tetragonal BaGeMg2Sn [#107] was studied in r²SCAN, where its mean atomic volume equals 27.1 Å³/atom.
Within r²SCAN, SrNi2SiP3 [P42/mmc] is found to have a mean atomic volume of 17.5 Å³/atom.